Calculated properties

Formula & Symmetry & Method & Result \\
\hline
LaZn₁₇Zr & #160 & r2SCAN & E_above_hull 26 meV/atom; cohesive energy per atom 2.06 eV/atom; D(EF) 0.18 per eV per atom; unenhanced Sommerfeld coefficient γ 8.2 mJ/(mol K²); crystallographic density Dx 7.59 g/cc \\
Ag₂CuIn₄ & #12 & r2SCAN & E_above_hull 38 meV/atom; cohesive energy per atom 2.78 eV/atom; D(EF) 0.36 per eV per atom; unenhanced Sommerfeld coefficient γ 5.88 mJ/(mol K²); crystallographic density Dx 8.30 g/cc \\
Au₄LaMgZn₂ & #166 & r2SCAN & E_above_hull 60 meV/atom; cohesive energy per atom 3.34 eV/atom; D(EF) 0.40 per eV per atom; unenhanced Sommerfeld coefficient γ 7.52 mJ/(mol K²); crystallographic density Dx 11.5 g/cc; formation energy with SOC -0.566 eV/atom \\
NNiPtSr₂ & #123 & r2SCAN & E_above_hull 57 meV/atom; cohesive energy per atom 4.43 eV/atom; D(EF) 0.33 per eV per atom; unenhanced Sommerfeld coefficient γ 3.90 mJ/(mol K²); crystallographic density Dx 7.36 g/cc; formation energy with SOC -0.656 eV/atom \\
Mg5Rh & C2/m & r2SCAN & E_above_hull 42 meV/atom; cohesive energy per atom 2.55 eV/atom; D(EF) 0.32 per eV per atom; unenhanced Sommerfeld coefficient γ 4.50 mJ/(mol K²); crystallographic density Dx 3.20 g/cc \\
Bi₄Hg₃Sb₂ & #2 & r2SCAN+rVV10 & E_above_hull 56 meV/atom; cohesive energy per atom 1.95 eV/atom; D(EF) 0.29 per eV per atom; unenhanced Sommerfeld coefficient γ 6.03 mJ/(mol K²); crystallographic density Dx 10.11 g/cc; formation energy with SOC 0.062 eV/atom \\
N₃P₂Sr₈ & #12 & r2SCAN+rVV10 & E_above_hull 98 meV/atom; cohesive energy per atom 3.75 eV/atom; D(EF) 0.10 per eV per atom; unenhanced Sommerfeld coefficient γ 3.1 mJ/(mol K²); crystallographic density Dx 3.65 g/cc \\
Y3MgPd2CuAl2 & Amm2 & r2SCAN & E_above_hull 6 meV/atom; cohesive energy per atom 4.40 eV/atom; D(EF) 0.63 per eV per atom; unenhanced Sommerfeld coefficient γ 13.41 mJ/(mol K²); crystallographic density Dx 5.68 g/cc \\
InLa₃Pd₈ & #160 & r2SCAN & E_above_hull 68 meV/atom; cohesive energy per atom 4.69 eV/atom; D(EF) 0.53 per eV per atom; unenhanced Sommerfeld coefficient γ 15.1 mJ/(mol K²); crystallographic density Dx 9.77 g/cc \\
PPt₃Sr₄ & #25 & r2SCAN & E_above_hull 52 meV/atom; cohesive energy per atom 4.43 eV/atom; D(EF) 0.31 per eV per atom; unenhanced Sommerfeld coefficient γ 5.84 mJ/(mol K²); crystallographic density Dx 7.48 g/cc; formation energy with SOC -0.937 eV/atom \\
CuSi₃Sr & #107 & r2SCAN & E_above_hull 70 meV/atom; cohesive energy per atom 4.22 eV/atom; D(EF) 0.19 per eV per atom; unenhanced Sommerfeld coefficient γ 2.20 mJ/(mol K²); crystallographic density Dx 4.36 g/cc \\
CoNi₂Zn₈ & #71 & r2SCAN & E_above_hull 58 meV/atom; cohesive energy per atom 2.46 eV/atom; D(EF) 0.25 per eV per atom; unenhanced Sommerfeld coefficient γ 6.5 mJ/(mol K²); crystallographic density Dx 8.18 g/cc \\
IrNi₄Pt₄ & #139 & r2SCAN & E_above_hull 60 meV/atom; cohesive energy per atom 5.44 eV/atom; D(EF) 0.90 per eV per atom; unenhanced Sommerfeld coefficient γ 19.08 mJ/(mol K²); crystallographic density Dx 16.69 g/cc; formation energy with SOC -0.055 eV/atom \\
Ga₂MgRh₂Sr & #164 & r2SCAN & E_above_hull 1 meV/atom; cohesive energy per atom 4.01 eV/atom; D(EF) 0.35 per eV per atom; unenhanced Sommerfeld coefficient γ 4.98 mJ/(mol K²); crystallographic density Dx 6.43 g/cc \\
CaBiO3 & R-3 & r2SCAN & E_above_hull 74 meV/atom; cohesive energy per atom 4.52 eV/atom; D(EF) 0.14 per eV per atom; unenhanced Sommerfeld coefficient γ 1.60 mJ/(mol K²); crystallographic density Dx 6.54 g/cc; formation energy with SOC -1.845 eV/atom \\
CuIn₂La₂ & #12 & r2SCAN & E_above_hull 47 meV/atom; cohesive energy per atom 3.80 eV/atom; D(EF) 0.87 per eV per atom; unenhanced Sommerfeld coefficient γ 10.25 mJ/(mol K²); crystallographic density Dx 6.86 g/cc \\